Calculated properties

We ran hybrid DFT (HSE06) on NiSc2O5 (C2/m, #12) and found that its unit-cell volume (Z = 4) is 337.0 Å³.
We ran DFT-PBEsol on LaSeF (P63/mmc) and found that its unit-cell volume (6 atoms) is 122.7 Å³.
When Ti2CuAl3 (P63/mmc) is calculated with PET-OMat-S (machine-learned potential), the unit-cell volume is 184.2 Å³ and the number of atoms in the cell is 12.
When AlSi (I4/mmm, #139) is calculated with DFT (r2SCAN), the unit-cell volume (8 atoms) is 124.3 Å³.